DFT results

| formula | symmetry | system | functional | remark | result |
|---|---|---|---|---|---|
| AgScSe₂(101̄2)/BeSe(110) interface | - | - | r2SCAN+rVV10 | - | work of separation 0.35 J/m²; shortest distance across 2.27 Å; interface dipole -0.08 eV |
| TaCs₃O₆ | Cmc2₁, #36 | temperature: 300 | Boltzmann equation in PET-MAD, on a structure that the potential relaxed and DFT didn't | - | mean width of the phonons, as a share of their frequency, at 300 K by the Boltzmann equation in a learned potential 25.94 % |
| Sn₃TiO₈ | Immm, #71 | - | r2SCAN meta-GGA | - | mean Bader basin volume (Ti) 7.0 Å³; mean Bader basin volume (Sn) 9.8 Å³; mean Bader basin volume (O) 13.0 Å³ |
| CsLuNiSe3 | P21/m | - | r2SCAN+rVV10 | - | band centre from the valence band top (filled shells, Ni 3d) -2.40 eV; electrons per atom (filled shells, Se 4p) 4.8; band centre from the valence band top (filled shells, Se 4p) -2.52 eV |
| Ga₂Zn₃Cu₄ | R3̄m, #166 | - | r2SCAN meta-GGA | - | volume 13.6 Å³/atom |
| C₂H₉AsN₄O₄S | P1̄, #2 | - | r2SCAN+rVV10 | - | field gradient Vzz (As) -7.56 ×10²¹ V/m²; field gradient's asymmetry (As) 0.93; quadrupole coupling size (As) 56.8 MHz; highest NQR line (As) 32.3 MHz; field gradient Vzz (S) 21.4 ×10²¹ V/m²; field gradient's asymmetry (S) 0.57 |
| Sc3Cu8In | P3m1 | - | r2SCAN meta-GGA | - | elastic constant (C11) 189 GPa; elastic constant (C12) 89.3 GPa; elastic constant (C13) 81.1 GPa; elastic constant (C33) 198 GPa; elastic constant (C44) 43.5 GPa; elastic constant (C14) 2.5 GPa |
| RbSb2O4(PO4) | C2/c | - | r2SCAN meta-GGA | - | gap slope with pressure 91.5 meV/GPa; calculated gap slope with log volume -8.06 eV; calculated least direct gap slope with log volume -8.63 eV; hydrostatic bulk modulus 88.0 GPa |
| Ir₂Mg₂Ge₃ | C2/m, #12 | - | r2SCAN meta-GGA | - | mean Bader charge (Mg) 1.61 e; mean Bader charge (Ir) -1.75 e; mean Bader charge (Ge) 0.09 e |
| Lu31GaO32(O2)16 | Cm | - | HSE06 hybrid DFT | - | calculated band gap 5.43 eV |
| WSc₂Te₅ | P1, #1 | - | r2SCAN+rVV10 | - | density 6.60 g/cm³; energy above competing phases 30 meV/atom; cohesive energy 4.58 eV/atom; states at Fermi level 0.14 per eV per atom |
| Mn2CdSi | P4/mmm | - | r2SCAN meta-GGA | doubtful; without LO-TO splitting | highest zone-center phonon 324 cm-1 |